First-principles data

formula  symmetry  theory  result
Mg8TiHg7  Pmm2  r²SCAN  volume of the conventional unit cell (16 atoms) 324.6 Å³; volume per atom 20.29 Å³
YCu2  Imma  PET-OMat (a learned potential that was trained on PBE), at its own relaxed structure and not DFT's  volume of the conventional unit cell 214.6 Å³; number of formula units Z 4; volume per atom 17.88 Å³
Ti2V2SSe7  P3m1  r2SCAN+D3(BJ)  volume of the conventional unit cell 251.1 Å³; number of formula units Z 1; volume per atom 20.93 Å³
La2NiPtZn  Cm  r²SCAN  volume of the conventional unit cell 216.7 Å³; number of atoms in the cell 10; volume per atom 21.67 Å³
ErNi2ScO5  Pbam  r2SCAN+U  volume of the conventional unit cell (Z = 4) 385.2 Å³
tetragonal PbTiO3  P4mm  SCAN  volume of the conventional unit cell (5 atoms) 65.56 Å³
Sr2PtCuP2  Amm2  HSE06  volume of the conventional unit cell (Z = 2) 257.2 Å³
ordered In0.5Ga0.5Br2  P2/c  r2SCAN+rVV10  volume of the conventional unit cell 795.6 Å³; number of atoms in the cell 24
Cs2NbF4  I4/mmm  PBEsol  volume of the conventional unit cell (14 atoms) 271.4 Å³
Tc5Si3  I4/mcm  r²SCAN  volume of the conventional unit cell 425.0 Å³; number of atoms in the cell 32
Ca2Ta2O7  C2/m  MACE-MPA-0+D3(BJ) (machine-learned potential)  volume of the conventional unit cell (Z = 2) 355.4 Å³; volume per atom 16.15 Å³
NbIr  P4/mmm  PET-OMat-S (machine-learned potential)  volume of the conventional unit cell 32.38 Å³; number of atoms in the cell 2; volume per atom 16.19 Å³
L12 TiPt3  -  r²SCAN  volume of the conventional unit cell 60.28 Å³; number of atoms in the cell 4; volume per atom 15.07 Å³
Nb4B2SnS  P-6m2  r²SCAN  volume of the conventional unit cell (Z = 1) 122.7 Å³; volume per atom 15.34 Å³
C3SeBr  C2/c  PBE+D3  volume of the conventional unit cell (Z = 8) 720.8 Å³
Mg3Y3Cu2Ga  P-62m  r2SCAN+D3(BJ)-ATM  volume of the conventional unit cell (Z = 1) 194.0 Å³
Ta2W3  Fmmm  PBEsol  volume of the conventional unit cell (Z = 4) 327.8 Å³
SiS2  P21/c  PBE+D3(BJ)  volume of the conventional unit cell 267.1 Å³; number of atoms in the cell 12
delta-TiN  -  PBE  volume of the conventional unit cell (Z = 4) 76.63 Å³
Fe3VO6  Pna2_1  r²SCAN  volume of the conventional unit cell (Z = 4) 420.4 Å³
HoCoSi  Pnma  PBEsol  volume of the conventional unit cell (Z = 4) 188.4 Å³
Pd3PtCu4  P4/mmm  r²SCAN  volume of the conventional unit cell 106.5 Å³; number of formula units Z 1
Mg3ZnO4  Pm-3m  PBE  volume of the conventional unit cell 78.00 Å³; number of formula units Z 1
Ca3Ni4Si4  I-43m  r²SCAN  volume of the conventional unit cell 365.0 Å³; number of atoms in the cell 22; volume per atom 16.59 Å³
ordered AgCl0.25I0.75  P3m1  PBE+D3(BJ)  volume of the conventional unit cell 234.7 Å³; number of atoms in the cell 8
Sr2CeO4  Pnma  r²SCAN  volume of the conventional unit cell (Z = 4) 451.4 Å³
CsCuC2  P4/mmm  r²SCAN  volume of the conventional unit cell 113.2 Å³; number of atoms in the cell 4
BaLaCuSe3  Pnma  r2SCAN+rVV10  volume of the conventional unit cell (24 atoms) 629.5 Å³; volume per atom 26.23 Å³
Au3Ag4  C2/m  PET-OMat-S (machine-learned potential)  volume of the conventional unit cell 255.5 Å³; number of formula units Z 2
Sn4Si3GeO16  Pmm2  PBE  volume of the conventional unit cell 253.5 Å³; number of formula units Z 1
CrB-type SrGe  Cmcm  r2SCAN+rVV10  volume of the conventional unit cell (Z = 4) 227.1 Å³
VTaGe4  P-1  N12  volume of the conventional unit cell (6 atoms) 89.63 Å³